1. Ho4Ni10Ga21 (space group No. 12): DFT (r2SCAN) unit-cell volume (70 atoms) 1048 Å³, volume per atom 14.97 Å³
2. ordered ZrSi0.5Ge1.5 (space group No. 8): DFT-PBEsol unit-cell volume (24 atoms) 417.7 Å³
3. LaTiCu2Ga (space group No. 119): DFT (r2SCAN) unit-cell volume (10 atoms) 185.7 Å³
4. PbFCl-type calcium hydride chloride: r²SCAN+rVV10 unit-cell volume 98.28 Å³, number of atoms in the cell 6, volume per atom 16.38 Å³
5. calcite calcium carbonate: DFT (r2SCAN) unit-cell volume (hexagonal axes) 366.9 Å³, number of formula units Z 6
6. YPtSi (space group Pnma): DFT-PBE unit-cell volume (12 atoms) 225.7 Å³
7. Cu2Hg2In2TeS5 (space group No. 1): DFT-PBEsol unit-cell volume 283.3 Å³, number of formula units Z 1, volume per atom 23.61 Å³
8. Sc2GaPAs2 (space group No. 187): DFT-PBEsol unit-cell volume 147.7 Å³, number of formula units Z 1